Calculated properties

GeSnSTe (P4/mmm)
functional: DFT (r2SCAN)
cell volume V: 105.6 Å³
number of atoms in the cell: 4

NbSeBr3 (P2/c)
functional: r²SCAN+rVV10
unit cell volume (20 atoms): 566.0 Å³
volume per atom: 28.30 Å³

Be7NaGe7PN16 (P1)
functional: r²SCANh
unit cell volume (Z = 1): 299.8 Å³

MoTa4Ti (F-43m)
functional: DFT (r2SCAN)
volume of the conventional unit cell (Z = 4): 438.4 Å³
volume per atom: 18.27 Å³